| formula | space group | functional | result |
|---|---|---|---|
| ordered TiMnRhGe0.5Si0.5 | P-4m2 | r2SCAN | theoretical slope of the minimum direct gap vs. ln(V/V_0) -1.68 eV; K 231 GPa |
| ZrAsO4 | Cm | r2SCAN | theoretical slope of the minimum direct gap vs. ln(V/V_0) -1.61 eV; K 63.7 GPa |
| SrVP2O8 | C2/m | r2SCAN+U | theoretical slope of the minimum direct gap vs. ln(V/V_0) -0.37 eV; logarithmic derivative of the magnetic moment with respect to volume 0.27; K 67.8 GPa |